Simulation summary

Y<sub>2</sub>Sc<sub>2</sub>AlInN<sub>6</sub> (P2/m) by DFT (LDA) -> conventional cell volume (12 atoms) 142.1 Å³
Ti5Al2CN2 (R-3m) by DFT (r2SCAN) -> conventional cell volume (hexagonal axes) 379.5 Å³, number of formula units Z 3
Pb<sub>2</sub>Zn<sub>3</sub>STe<sub>4</sub> (R3m) by PET-MAD-S 1.6 (machine-learned potential) -> conventional cell volume (hexagonal axes) 977.5 Å³, number of atoms in the cell 30
HfTiCN (P-6m2) by PET-MAD-S 1.6 (machine-learned potential) -> conventional cell volume (Z = 2) 87.56 Å³, volume per atom 10.95 Å³
BiSb7O12 (P1) by r²SCAN+D3(BJ) (remark: doubtful: it relaxed to a cell whose proportions differ from the given one's by over 8%) -> conventional cell volume 331.0 Å³, number of atoms in the cell 20, volume per atom 16.55 Å³
CsScS<sub>2</sub> (P6<sub>3</sub>/mmc) by DFT (r2SCAN) -> conventional cell volume 207.8 Å³, number of atoms in the cell 8, volume per atom 25.98 Å³
InCu7O4 (C2/m) by DFT (r2SCAN) -> conventional cell volume (24 atoms) 339.3 Å³
CaZnMoO5 (C2/m) by r²SCANh -> conventional cell volume (32 atoms) 537.0 Å³
Cr<sub>2</sub>Ni<sub>2</sub>AgAu<sub>3</sub> (Fmmm) by DFT (r2SCAN) -> conventional cell volume 480.2 Å³, number of formula units Z 4
PtPdNi2Si4 (Pm) by DFT (r2SCAN) -> conventional cell volume (Z = 1) 107.8 Å³
Ta<sub>2</sub>V<sub>2</sub>C<sub>3</sub> (C2/m) by DFT (r2SCAN) -> conventional cell volume (14 atoms) 158.5 Å³, volume per atom 11.32 Å³
Zr<sub>3</sub>TiSe<sub>8</sub> (Pmm2) by GFN1-xTB (tight binding) (remark: doubtful: it relaxed to a cell whose proportions differ from the given one's by over 8%) -> conventional cell volume 285.7 Å³, number of formula units Z 1